Q: What does GGA-PBEsol give for Ga$_{2}$RuIr in Fm-3m, cubic?
A: The Hill-averaged Poisson ratio is 0.308, the speed of sound (longitudinal, polycrystalline) is 5.354 km/s, the isotropic aggregate V$_{S}$ is 2.822 km/s and the θ$_{D}$^el is 394.3 K.

Q: What does r²SCAN give for ZrAu$_{7}$ in Fm-3m, cubic?
A: The Hill-averaged Poisson ratio is 0.433, the speed of sound (longitudinal, polycrystalline) is 3.247 km/s, the isotropic aggregate V$_{S}$ is 1.116 km/s and the θ$_{D}$^el is 143.8 K.